DFT results

Formula & Space group & Case & Functional & Remark & Result \\
\hline
PdSe & P42/m & electrons & r²SCAN + SOC & The undoped crystal's own electrons and holes change the coefficient by 10 μV/K or more up to 10²⁰ per cm³ at 300 K, up to 10²⁰ at 600 K and up to 10²⁰ at 900 K, and the second set's often at heavier doping and lower temperature too. Those values, of which some even have their sign reversed, hang on the overlap, and on giving electrons and holes the same relaxation time. r2SCAN can close a real gap. HSE06 gives these bands a gap of 0.29 eV & maximum power factor divided by relaxation time at 300 K 4.9 ×10¹⁰ W/(m K² s); maximum power factor divided by relaxation time at 600 K 17 ×10¹⁰ W/(m K² s); maximum power factor divided by relaxation time at 900 K 29 ×10¹⁰ W/(m K² s) \\
V3RbO8 & P21/m & fluorine incorporated on the oxygen sublattice (F_O) & the study of a defect in HSE06 (on r²SCAN's structures) & - & HSE06 depth of the defect's deepest level from the nearer band edge 1.05 eV; dopant donor level below the CBM (HSE06) 1.05 eV \\
K2NiF4-type calcium orthosilicate & - & hydrogen interstitial (H_i), Δμ at the growth limit of lowest defect ΔHf & r²SCAN with HSE06 band edges & - & ΔHf (EF = E_VBM + Eg/2) 2.30 eV \\
AlCuYCa & F-43m & - & PBEsol+SOC & - & V/N 22 Å3/atom \\
AlVMn2 & P4/mmm & - & DFT (r2SCAN) & metallic, and in good metals electrons carry most of the heat & B/G 1.26; longitudinal sound velocity vL 6.30 km s⁻¹; transverse acoustic velocity 3.91 km s⁻¹; average speed of sound 4.31 km s⁻¹; θD 534 K; κph,min 1.4 W/m-K \\
CaIn2P2 (0001) (P63/mmc) on top of WS2 (0001) (P63/mmc) & - & - & r²SCAN+rVV10 & - & work per unit area to separate the interface into two free surfaces 0.416 J m⁻²; shortest interatomic distance across the interface 2.87 Å; interfacial dipole -0.394 eV \\
TaLiO2 & P63/mmc & temperature: 300, grain: 20 & hybrid DFT (HSE06) & - & κL along the highest-κL direction (BTE, HSE06, 300 K) 32.05 W/m-K; κL,avg (300 K, isotopically pure, BTE, HSE06) 23.45 W/m-K; HSE06-BTE ratio of four-phonon to total scattering for heat-conducting modes at T = 300 K 11.7 %; cutoff MFP giving half of the total lattice thermal conductivity at 300 K by the BTE with the HSE06 hybrid functional 35.9 nm; a-axis lattice thermal conductivity at 300 K (BTE, HSE06) 32.05 W/m-K; lattice contribution to the thermal conductivity along b at 300 K (Boltzmann transport, HSE06 hybrid functional) 32.05 W/m-K \\
BaAsF & Cmcm & biaxially strained by +1% in the (001) plane & DFT (PBEsol) & - & strain energy per atom 1.433 meV/atom; avg. in-plane stress (+ = tension) 0.990 GPa \\
SrAu2Ge2 & P4/nmm & - & hybrid DFT (HSE06) & doubtful: it includes the strain energy of another functional's geometry & E_f -0.5 eV/atom \\
MoPt & Pmma & +2.4% shear strain between [010] and [001] & hybrid DFT (HSE06) & without LO-TO splitting & ω_max(Γ) 231 cm⁻¹ \\
B2 CoAl & Pm-3m & - & r²SCAN, with independent particles & - & imaginary refractive index k of the film at 193 nm 2.01; refractive index n of the film at 193 nm 2.47 \\
TlAlF4 (thallium tetrafluoroaluminate) & C2/c & T = 300 K & DFT (r2SCAN) & - & median group velocity of heat-carrying phonons along the direction of highest thermal conductivity 2.3 km s⁻¹; median heat-carrier lifetime in the most thermally conductive direction 0.76 ps \\
NbRu2Zn & P4/mmm & - & DFT (r2SCAN) & - & first-neighbor distance r(Nb–Ru) 2.66 Å; first-neighbor distance r(Ru–Zn) 2.66 Å \\
WO2 (tungsten(IV) oxide) & P21/c & - & rSCAN & - & average DOS within approximately ±0.4 eV of the Fermi level 0.159 states/eV per atom \\
InZr5Sc2 & Amm2 & - & DFT (r2SCAN) & - & Sc 3d partial density of states at the Fermi level per eV per Sc atom 0.94; Zr 4d partial density of states at the Fermi level per eV per Zr atom 1.17; In 5s partial density of states at the Fermi level per eV per In atom 0.038; In 5p partial density of states at the Fermi level per eV per In atom 0.32 \\
CsSr2Nb3O10 & P4/mmm & - & DFT (r2SCAN) & - & principal component of the electric field gradient at the cesium site 2.09 ×10²¹ V/m²; cesium electric field gradient (EFG) asymmetry parameter 0.00; absolute value of the nuclear quadrupole coupling constant of cesium 0.173 MHz; frequency of the uppermost Cs NQR line 0.037 MHz; principal component of the electric field gradient at the strontium site 1.70 ×10²¹ V/m²; strontium electric field gradient (EFG) asymmetry parameter 0.00 \\
Sr2Pt4InAl3 & P-4m2 & - & DFT (r2SCAN) & - & principal component of the electric field gradient at the strontium site 2.40 ×10²¹ V/m²; strontium electric field gradient (EFG) asymmetry parameter 0.21; absolute value of the nuclear quadrupole coupling constant of strontium 17.7 MHz; frequency of the uppermost Sr NQR line 2.94 MHz; principal component of the electric field gradient at the indium site 1.37 ×10²¹ V/m²; indium electric field gradient (EFG) asymmetry parameter 0.00 \\
LiMnSc4S8 & Cm & neutral Sc vacancy, site 2a at 0.76 0 0.27, Sc-rich & DFT (r2SCAN) & - & formation energy E_f 6.5 eV \\
Ruddlesden-Popper Mn2NdSr2O7 & - & double counting: following, bands: pbesol, kelvin: 600 & PBEsol+DMFT at 600 K, paramagnetic & 4f levels left out; 4f moments left out & paramagnetic DMFT band gap 0.0 eV; largest long-lived local moment along one axis in paramagnetic DMFT 3.38 μB; largest equal-time local moment along one axis in DMFT 3.556 μB \\
V2BiEuO8 & I-4m2 & - & DFT (r2SCAN) & - & energy above hull (E_hull) 2 meV/atom; crystal binding energy relative to isolated atoms 5.59 eV/atom; density 5.78 g cm⁻³; ΔHf (incl. SOC) -2.504 eV/atom \\
CoYCa & Cmcm & - & DFT (r2SCAN) & metallic, and in good metals electrons carry most of the heat & B/G 1.66; longitudinal sound velocity vL 4.01 km s⁻¹; transverse acoustic velocity 2.32 km s⁻¹; average speed of sound 2.57 km s⁻¹; θD 251 K; κph,min 0.52 W/m-K \\
α-strontium monoaluminate & - & (001)-oriented surface, top layer Sr, then O, from the bulk band edges & DFT (r2SCAN) & - & surface ionization potential 5.3 eV \\
Bi2CuSr6 & P-62m & - & r²SCAN+rVV10 & - & calculated band gap with SOC 0.00 eV \\
AlRu3Sc2 & Cmmm & - & HSE12s & - & calculated band gap 0.0 eV \\
Pd9Bi2Sb & P4/mmm & - & DFT (r2SCAN) & - & density of states at the Fermi energy 0.94 per eV per atom \\
tavorite iron(III) sulfate fluoride & C2/c & T = 300 K & r²SCAN+U & - & cutoff frequency for 50% of the phonon heat transport in 100 nm grains 81 cm⁻¹ \\
Fr4AuBr3 & Cmmm & - & hybrid DFT (HSE06) & - & calculated band gap 3.6 eV \\
Ge5V6O25 & R-3 & - & DFT (r2SCAN) & - & E_f -2.2 eV/atom \\
W4Ir5Ga & P4/mmm & - & DFT (r2SCAN) & - & W 5d partial density of states at the Fermi level per eV per W atom 0.47; Ir 5d partial density of states at the Fermi level per eV per Ir atom 0.25; Ga 4s partial density of states at the Fermi level per eV per Ga atom 0.012; Ga 4p partial density of states at the Fermi level per eV per Ga atom 0.099 \\
Zn3CdS2Te2 & P3m1 & antimony incorporated on the tellurium sublattice (Sb_Te) (site 1 of 2), on 1 of 8 sublattice sites & DFT (r2SCAN) & - & a-axis lattice constant 4.142 Å; length of lattice vector c 13.66 Å; average distance from the dopant site to its 4 nearest neighbors 2.570 Å; change in cell volume per atom -0.365 % \\
Co4NiCuS8 & F-43m & - & DFT (r2SCAN) & - & local magnetic moment on Co 0.00 μB \\
Ni3Sn4 (100) (C2/m) on top of TaO2 (100) (P42/mnm) & - & - & r²SCAN+rVV10 & - & shortest interatomic distance across the interface 1.89 Å \\